DFT results

Formula  Symmetry  System  Functional  Remark  Result
ZrReSe4  Cmmm, #65  -  r²SCAN+rVV10  -  density of states within about 0.2 eV of the Fermi level 0.495 states/eV per atom; spin polarisation near the Fermi level -6.89 %; largest spin moment on one atom 1.497 μB
SnPtLa2  Amm2, #38  -  r2SCAN meta-GGA  -  states at Fermi level with spin-orbit coupling 0.40 per eV per atom
GaInAs2  -  Zr_{i} migration, ordered zinc-blende, q=+2  r2SCAN meta-GGA  -  migration barrier (within the (0 0 1) plane) 1.07 eV
RbLiWS4  P21/m  -  r²SCAN+rVV10  -  cohesive energy with spin-orbit coupling 4.28 eV/atom
Cu3In2GaSe6  C2  -  r2SCAN meta-GGA  -  elastic constant (C11) 104 GPa; elastic constant (C12) 53.4 GPa; elastic constant (C13) 32.6 GPa; elastic constant (C22) 85.3 GPa; elastic constant (C23) 53.7 GPa; elastic constant (C33) 105 GPa
Au2SrGe2  I4/mmm, #139  -  r2SCAN meta-GGA  -  vibrational free energy (50 K) 17 meV/atom; vibrational free energy (100 K) 9 meV/atom; vibrational free energy (200 K) -22 meV/atom; vibrational free energy (298 K) -65 meV/atom; vibrational free energy (600 K) -242 meV/atom; vibrational free energy (1000 K) -535 meV/atom
NiUGe  Pnma, #62  -  r2SCAN meta-GGA  -  largest atomic moment 2.14 μB; magnetisation 0.00 T; size of the spin polarisation at Fermi level 0.00 %; lead of parallel spins over the best other order -45 meV per magnetic atom
Al3InP2Sb2  R3m, #160  +1% biaxial strain in the (0001) plane  r2SCAN meta-GGA  without LO-TO splitting  top optical phonon 431 cm⁻¹
amorphous In0.05Ge0.23Te0.72  -  -  r²SCAN+rVV10  a learned potential made the glass; this method failed its lab check; its conductivities tend to be low  Allen-Feldman thermal conductivity (600 K) 0.128 W/(m K)
C12H12Ag2CoN8  P-421c  -  r²SCAN+rVV10  -  shear modulus 10.6 GPa; Young's modulus 27.4 GPa; Poisson ratio 0.30; density 2.38 g/cm³; hydrostatic bulk modulus 22.2 GPa; universal anisotropy index 0.56
NpY3Rb4S8  R-3m, #166  -  r²SCAN+rVV10  -  volume 27.4 Å³ per atom
C7H6N6O6  P-1, #2  -  r²SCAN+SOC  -  valence spin splitting 0.00 meV; valence spin splitting coefficient α 0.00 eV Å; conduction spin splitting 0.00 meV; conduction spin splitting coefficient α 0.00 eV Å